At the MS2 level, GeCu (P6_3/mmc) shows an atomic volume of 15.0 Å³ per atom.

At the DFT-r2SCAN level, Ni4Mn3Ge4 (Immm) shows a Mn-3d N(E_F) per eV per Mn atom of 0.48, a Ni-3d N(E_F) per eV per Ni atom of 0.46, a Ge-4s N(E_F) per eV per Ge atom of 0.043 and a Ge-4p N(E_F) per eV per Ge atom of 0.28.

At the DFT-r2SCAN level, Zn3Ti2Hf3 (Immm) shows a Hf-5d N(E_F) per eV per Hf atom of 0.65, a Ti-3d N(E_F) per eV per Ti atom of 0.62 and a Zn-3d N(E_F) per eV per Zn atom of 0.012.

According to r2SCAN+rVV10, In2GeS (I-42d) (at a temperature of 300 K) has a heat-carrier mean free path (median) of 120 nm, a v_median of heat-carrying phonons of 1.9 km s⁻¹ and a median lifetime of heat-carrying phonons of 62 ps.

According to DFT-r2SCAN, SnNi4As3 (Cmcm) has an enthalpy of formation of -0.27 eV per atom.

According to TPSS, a 2D slab of PbB2O3F2 (P31m) (number of layers: 1) (remark: doubtful: it includes the strain energy of another functional's geometry) has an enthalpy of formation of -2.25 eV per atom.

At the PBE0 level, sodium lutetium sulfide (NaLuS2) (R-3m) shows a calculated minimum direct energy gap of 5.07 eV.

According to r2SCAN+rVV10, a film of Mo (111) on CaGa4O7 (20-1) has a shortest nearest-neighbor distance across the interface of 1.91 Å and an interface dipole of 0.27 eV.

According to DFT-r2SCAN, the (110) surface of Li4SeO5 (C2/c) (ending in Li over O, from the bulk band edges) has a surface electron affinity of 2.52 eV.

At the r2SCAN with HSE06 band edges level, chromium incorporated on the titanium sublattice in potassium metatitanate (K2TiO3) (Cmcm) (defect formation energy minimized over growth conditions) shows an energy of defect formation with the Fermi level at the gap centre of 0.21 eV.

At the r2SCAN+rVV10 level, alpha-gold monoselenide shows a reflectivity (450 nm) of 37 %, a reflectivity (550 nm) of 40 %, a reflectivity (633 nm) of 42 % and a reflectivity (650 nm) of 44 %.

According to PBEsol+DMFT at 600 K with a fixed double counting, PdTe (P42/mmc) (double counting: fixed, bands: pbesol, kelvin: 600) has a spectral weight on magnetic ions normalised to the total at the poorer edge of the DMFT energy gap, assigned 0 if there is no gap or a broad band sets it of 0.00 %.

At the DFT-r2SCAN level, Zn5AuSc6 (Cmmm) shows an elastic constant C11 of 169 GPa, an elastic constant C12 of 25.2 GPa, an elastic constant C13 of 67.4 GPa, an elastic constant C22 of 170 GPa, an elastic constant C23 of 65.8 GPa and an elastic constant C33 of 130 GPa.

According to r2SCAN+rVV10, a film of AlSb (100) on CdSnAs2 (100), fit 3 has a reversible work per unit area to separate the interface into two free surfaces of 1.86 J/m2 and a distance between the closest film and substrate atoms of 2.45 Å.

At the r2SCAN+rVV10 level, Ga2AuTi (P4/mmm) (at the lattice parameters of TiAuAl2) shows a D(E) averaged from about 0.2 eV below to about 0.2 eV above E_F of 0.447 states/eV per atom and a mean Fermi velocity ⟨v_F⟩ of 5.291 10⁵ m/s.

At the r2SCAN+rVV10 level, Bi3La (I4/mmm) shows a V_zz(La) of 4.30 ×10²¹ V/m², an electric field gradient asymmetry η at the lanthanum nucleus of 0.00, a La NQCC (absolute value) of 21.4 MHz and a highest pure quadrupole resonance frequency of lanthanum of 4.59 MHz.